Computed values

Q: What does PET-OMAD-S (machine-learned potential) give for CaNi2Si2 (space group I4/mmm, No. 139)?
A: The unit cell volume is 148.9 Å³, the number of atoms in the cell is 10 and the volume per atom is 14.89 Å³.

Task: estimate the DFT-r2SCAN result for rhombohedral BaTiO3 (space group R3m).
Answer: unit cell volume (hexagonal axes, Z = 3) 197.0 Å³ and volume per atom 13.13 Å³

Task: estimate the DFT-PBEsol result for Ni2Zn (space group Immm).
Answer: unit cell volume (Z = 2) 66.47 Å³

Q: What does GFN1-xTB (tight binding) give for SnSi (space group I-4m2, No. 119)?
A: The unit cell volume is 75.61 Å³ and the number of formula units Z is 2.

Q: What does DFT-PBEsol give for PbGeS2 (space group P4/mmm, No. 123)?
A: The unit cell volume is 90.92 Å³ and the number of atoms in the cell is 4.

Q: What does Tersoff (force field) give for diamond cubic elemental silicon (space group Fd-3m, No. 227)?
A: The unit cell volume is 160.0 Å³ and the number of atoms in the cell is 8.

Q: What does DFT-r2SCAN give for K3ZnP2H (space group Cm, No. 8)?
A: The unit cell volume is 418.3 Å³, the number of atoms in the cell is 14 and the volume per atom is 29.88 Å³.

Task: estimate the r2SCAN+rVV10 result for CsCuHfTe3 (space group P21/m, No. 11).
Answer: unit cell volume (12 atoms) 393.2 Å³